ScVO₂Cl₂ (Pmm2) by r²SCAN+D3(BJ) → unit cell volume 104.2 Å³, number of formula units Z 1, volume per atom 17.36 Å³